Calculated properties

| Formula | Symmetry | Method | Resistivity × MFP, worst axis [×10⁻¹⁶ Ω m²] |
|---|---|---|---|
| Au4SnBi2Sb | I4/mmm | r2SCAN+rVV10 | 13.3 |